Computed values

When NaSrScF6 (P-31c) is calculated with r²SCAN, the hole mass (in the ab plane) is 46 m_e and the hole mass (along c) is 15 m_e.
When a F_Se center in BaCu2Se2 (Pnma) (site 4c at 0.34 0.25 0.46) is calculated with r2SCAN with HSE06 band edges, the zero phonon line (hole capture at charge -1) is 1.18 eV, the relaxation energy (hole capture at charge -1) is 0.35 eV, the mean phonon energy (hole capture at charge -1) is 18 meV, the lower bound on the Huang Rhys factor (hole capture at charge -1) is 19.7, the classical barrier to nonradiative capture (hole capture at charge -1) is 0.48 eV and the emission peak if radiative (hole capture at charge -1) is 0.82 eV.
When KRbAgRhF6 (F-43m) is calculated with LDA (remark: doubtful: it includes the strain energy of another functional's geometry), the energy of mixing from Rb2AgRhF6 and K2AgRhF6 in the Fm-3m structure is 0.462 meV/atom.
When the (11-20) surface of Mg2Cd3S4Se (R3m) (6.2 Å film) is calculated with HSE06, the computed smallest direct gap is 3.076 eV.
We ran r2SCAN+U shifted to the HSE06 gap on rutile-type NiF2 and found that its onset of direct absorption at 1 per μm is 6.43 eV, its computed onset above band gap is 0.46 eV, its onset of direct absorption at 10 per μm is 6.55 eV, its direct absorption at 589 nm is 0.00 per μm and its efficiency of an ideal solar cell 0.5 μm thick by direct absorption is 0.0 %.
When HfFeCoGa (F-43m) is calculated with r²SCAN, the nearest neighbours (Fe–Ga) is 2.62 Å and the nearest neighbours (Hf–Fe) is 2.62 Å.
When ordered K0.5Na0.5TlTe2 (P4/mcc) is calculated with r2SCAN+rVV10, the density is 6.25 g/cm³, the energy above competing phases is 34 meV/atom and the cohesive energy is 2.68 eV/atom.
We ran r2SCAN+rVV10 and r2SCAN on Cd3Te2S (P3m1) (remark: signs depend on the cell's orientation) and found that its piezoelectric stress coefficient (e15) is 0.07 C/m², its piezoelectric stress coefficient (e22) is 0.09 C/m², its piezoelectric stress coefficient (e31) is 0.02 C/m² and its piezoelectric stress coefficient (e33) is -0.24 C/m².